Calculated properties

barium aluminum tantalate (space group No. 225) | DFT-r2SCAN | minimum optical phonon frequency ω_min at the Γ point (imaginary modes negative) 140.8 1/cm | κ_l,avg (300 K) 8.635 W/m-K | directionally averaged lattice thermal conductivity at 300 K without isotope scattering 8.673 W/m-K
ordered Mg₀.₄Cd₀.₆S (space group No. 160), -0.75% biaxial strain in the (0001) plane | DFT-PBEsol | minimum optical phonon frequency ω_min at the Γ point (imaginary modes negative) 29.52 1/cm | orientationally averaged electronic relative permittivity ε_r,∞ 5.317 | direction-averaged n(0) 2.306 | optical anisotropy Δn (n_e − n_o) -0.014
Hg5 Mg1 Te7 Zn1 (space group No. 160) | DFT-r2SCAN | minimum optical phonon frequency ω_min at the Γ point (imaginary modes negative) 13.55 1/cm
Al1 Ga1 N3 Y1 (space group No. 186) | PET-MAD-S 1.6 (machine-learned potential) | minimum optical phonon frequency ω_min at the Γ point (imaginary modes negative) 15.39 1/cm | κ_l,avg (300 K) 28.60 W/m-K | κ_ph(300 K) perpendicular to the c axis 36.82 W/m-K | κ_L along the c axis at 300 K 12.14 W/m-K | directionally averaged lattice thermal conductivity at 300 K without isotope scattering 29.08 W/m-K
Cr4 Zn1 (space group No. 87) | DFT-HSE06 | minimum optical phonon frequency ω_min at the Γ point (imaginary modes negative) 161.5 1/cm
Ge1 Si1 Ta2 Zr2 (space group No. 74), -1% biaxial strain in the (001) plane | PET-OMAD-S (machine-learned potential) | minimum optical phonon frequency ω_min at the Γ point (imaginary modes negative) 53.78 1/cm
Ir1 Pd7 (space group No. 225) | GFN1-xTB (tight binding) | minimum optical phonon frequency ω_min at the Γ point (imaginary modes negative) 84.00 1/cm
S4 Se2 Ti1 V2 (space group No. 164), on the lattice of TiSn2S4Se2 | rVV10 | minimum optical phonon frequency ω_min at the Γ point (imaginary modes negative) -98.83 1/cm